First-principles data

[r2SCAN+rVV10] cubic Y2O3 (Ia-3), (111) surface: surface ionization energy = 5.69 eV
[r2SCAN+rVV10] Sr₅Sn₂P₆ (Pbam), (110) surface, terminated by Sr over P, Sr and SnP₂, from the bulk band edges: surface ionization energy = 2.22 eV
[HSE06] Li₃PS₄ (lithium tetrathiophosphate) (Pmn2₁), (100) surface, terminated by Li over S, from the bulk band edges: surface ionization energy = 6.83 eV
[r2SCAN] B3 beryllium telluride, (110) surface: surface ionization energy = 5.49 eV
[HSE06] Ba₂ScGaO₅ (Imma), (121) surface, terminated by O over 2 Ba, from the bulk band edges: surface ionization energy = 4.84 eV
[r2SCAN] Ba₂₄RhSb₅I₃₀ (C2/m), (100) surface: surface ionization energy = 4.28 eV
[r2SCAN] α-ruthenium tetraphosphide (P2₁/c), (111) surface, terminated by P over 2 P, P and 2 Ru, from the bulk band edges: surface ionization energy = 5.31 eV
[r2SCAN] Ca₂GeB₂O₇ (P4̄2₁m), (101) surface, terminated by O (out of BO₃) over Ca, BO₂ (out of BO₃) and GeO, from the bulk band edges: surface ionization energy = 6.83 eV
[r2SCAN] Mg₃HgS₄ (P4̄3m), (100) surface, terminated by Hg (out of MgHg) over 2 S, from the bulk band edges: surface ionization energy = 6.53 eV
[r2SCAN+rVV10] In₄GaAs₅ (I4̄), (120) surface: surface ionization energy = 5.11 eV
[r2SCAN] Sn₃O₄ (tritin tetraoxide) (Pbam), (100) surface, 18.2 Å thick film: surface ionization energy = 5.34 eV
[HSE06] Pb₄Cd₂Se₅Te (P3̄m1), (101̄0) surface, 3.7 Å thick film: surface ionization energy = 5.29 eV